DFT results

Crystal	Symmetry	System	Method	Cubic anharmonic force as a percentage of the harmonic force at classical thermal displacements	Percentage share of four-phonon interactions in the scattering of heat-conducting phonons	Coherence contribution to lattice thermal conductivity in percent
BaSrMgBi2	Cmc21	at 300 K	r²SCAN+rVV10	19	12	4
orthorhombic Cs₂ThF₆	Immm, #71	at 300 kelvin	r²SCAN	23	15	13
hexagonal CdO	P6₃/mmc, #194	at 300 kelvin	r²SCAN	23	12	1
MgGaF5	C2221	at 600 K	r²SCAN	26	11	23
cubic AgInCr₄Se₈	F-43m, #216	at 300 kelvin	r²SCAN	17	8	3
CaLu2O4	Fd-3m	at 300 K	r²SCAN	16	3	3
cubic Cu₁₅Si₄	I-43d, #220	at 300 kelvin	r²SCAN	20	13	36
tetragonal ScRuSbO₆	P4₂nm, #102	at 300 kelvin	r²SCAN	14	3	2
orthorhombic LuMnO₃	-	at 300 kelvin	r²SCAN+U	15	10	10
monoclinic V₃Si₂O₈	Pc, #7	at 600 kelvin	r²SCAN+U	21	3	11
tetragonal Cu₆TiMoSe₈	P-42m, #111	at 300 kelvin	r²SCAN	20	9	2
triclinic Te₂O₃F₂	P-1, #2	at 300 kelvin	r²SCAN+rVV10	14	6	9
monoclinic SrNb₂O₆	P2₁/c, #14	at 300 kelvin	r²SCAN	14	4	15
tetragonal Sr₂CuWO₆	I4/m, #87	at 300 kelvin	r²SCAN	17	13	16
ZrCuSiAs-type LaZnAsO	-	at 600 kelvin	r²SCAN	25	13	6
orthorhombic Ca₂Fe₂O₅	Pnma, #62	at 300 kelvin	r²SCAN+U	17	7	22
Sr2ErRuO6	P21/c	at 600 K	r²SCAN	21	17	29
trigonal BiB₂O₄F	P3₂, #145	at 600 kelvin	r²SCAN	16	17	39
monoclinic PrEr₃S₆	P2₁/m, #11	at 600 kelvin	r²SCAN	24	8	14
rhombohedral BaCo₂(AsO₄)₂	R-3, #148	at 600 kelvin	r²SCAN+U	22	19	27
Ag2ZnSnS4	I-4	at 300 K	r²SCAN	23	37	13
LaAgO3	Pbcm	at 300 K	r²SCAN	16	3	3
rhombohedral ScInO₃	R-3, #148	at 600 kelvin	r²SCAN	22	7	10
β-NiB₄O₇	-	at 300 kelvin	r²SCAN+U	10	2	2